First-principles data

Task: estimate the PBEsol result for trigonal CN$_{4}$Ta$_{3}$Zr$_{2}$ in P3m1 (remark: without LO-TO splitting).
Answer: ω$_{max}$(Γ) 653 cm^-1

Task: estimate the HSE06 result for a random alloy of YScSi2O7 in C2/m.
Answer: computed electronic band gap 6.42 eV

Task: estimate the r²SCAN result for tetragonal AlAu$_{2}$LaSn in P4/nmm.
Answer: V$_{zz}$ at the La nucleus 3.95 ×10²¹ V/m², EFG asymmetry (La) 0.00, La quadrupolar coupling magnitude 19.7 MHz, highest-frequency La NQR line 4.22 MHz, V$_{zz}$ at the Al nucleus -0.79 ×10²¹ V/m² and EFG asymmetry (Al) 0.00

Task: estimate the r2SCAN+rVV10 result for tetragonal Bi$_{5}$CaIn$_{2}$ in I4/mmm.
Answer: stiffness coefficient c$_{11}$ 50.3 GPa, stiffness coefficient c$_{12}$ 45.9 GPa, stiffness coefficient c$_{13}$ 45.9 GPa, stiffness coefficient c$_{33}$ 74.5 GPa, stiffness coefficient c$_{44}$ 11.8 GPa and stiffness coefficient c$_{66}$ 26.2 GPa